Task: estimate the r2SCAN+rVV10 result for cubic Li4MgS3 [P-43m].
Answer: net magnetization 0.00 μB per atom

Q: What does PBEsol give for orthorhombic Cu2Ni4Si3S9 [Imm2]?
A: The net magnetization is 0.00 μB per atom.

Task: estimate the r2SCAN result for tetragonal Sr2DyCu3O6 [P4/mmm] (remark: 4f moments left out).
Answer: net magnetization 0.00 μB per atom

Task: estimate the r2SCAN result for cubic Ce2FeAl6 [Fm-3m].
Answer: net magnetization 0.04 μB per atom

Q: What does r2SCAN+rVV10 give for h-BN [P63/mmc]?
A: The net magnetization is 0.00 μB per atom.

Q: What does r2SCAN give for orthorhombic ZnSc2Se4 [Pnma]?
A: The net magnetization is 0.00 μB per atom.

Task: estimate the r2SCAN result for Cs2AgF6 [Cmc21] (remark: the magnetic order is undecided).
Answer: net magnetization 0.11 μB per atom

Task: estimate the r2SCAN+D4 result for trigonal Al2TeSe [P-3m1].
Answer: net magnetization 0.00 μB per atom

Q: What does r2SCAN give for tetragonal EuScSb [I4/mmm]?
A: The net magnetization is 2.69 μB per atom.

Q: What does r2SCAN+rVV10 give for MgBr2 [Ibam]?
A: The net magnetization is 0.00 μB per atom.

Task: estimate the r2SCAN+rVV10 result for trigonal Cs3Ba6Ge2Cl7 [P-31m].
Answer: net magnetization 0.00 μB per atom

Q: What does r2SCAN give for zinc-blende BSb?
A: The net magnetization is 0.00 μB per atom.